First-principles data

Y2ScPt7P3 in I-4m2
functional: r2SCAN
N(EF) including spin-orbit coupling: 0.36 per eV per atom
cohesive energy including spin-orbit coupling: 5.70 eV/atom

L12 CrPt₃, biaxially strained by +3% in the (110) plane, cell otherwise fixed
functional: WC
magnetic moment per atom: 0.69 μ_B/atom
lab value: unstrained CrPt3 (Cu3Au type, Pm-3m): saturation moment per atom = 0.545 μB (0 K, ordered state)

tetragonal YCo₂RuC in P4/mmm, tetragonal
functional: r2SCAN
ruthenium electric field gradient (Vzz): -7.62 ×10²¹ V/m²
ruthenium electric field gradient (EFG) asymmetry parameter: 0.00
Ru quadrupolar coupling constant CQ (absolute value): 84.7 MHz
highest nuclear quadrupole resonance frequency of ruthenium: 25.4 MHz
carbon electric field gradient (Vzz): -0.54 ×10²¹ V/m²
carbon electric field gradient (EFG) asymmetry parameter: 0.00

(SF3)(BF4) in P213
functional: HSE06+D3
computed minimum vertical gap between the valence and conduction bands: 7.77 eV
density: 2.21 g/cm^3
E_hull (compound itself excluded from the hull): 9 meV/atom